Compound; Space group; Functional; Result
Mo4S3Se2Te3; P3m1; rVV10; "unit-cell volume 264.7 Å³; number of atoms in the cell 12; volume per atom 22.05 Å³"
BaRuB; P4/nmm; vdW-DF3-opt2; unit-cell volume (6 atoms) 152.8 Å³
La2CuZnN (lanthanum copper zinc nitride); P4/mmm; DFT-HSE06; "unit-cell volume 105.0 Å³; number of atoms in the cell 5; volume per atom 21.00 Å³"
orthorhombic BeSiN2; -; DFT-r2SCAN; unit-cell volume (Z = 4) 133.3 Å³
HgAsSb; P3m1; mBEEF; "unit-cell volume 77.33 Å³; number of atoms in the cell 3; volume per atom 25.78 Å³"
intermetallic DyThNi4; Pmmm; DFT-r2SCAN; "unit-cell volume 104.9 Å³; number of formula units Z 1"
Ta2Se (tantalum selenide); P4/nmm; rVV10; "unit-cell volume 118.6 Å³; number of atoms in the cell 6"
In2PSb; Ima2; DFT-r2SCAN; unit-cell volume (32 atoms) 969.3 Å³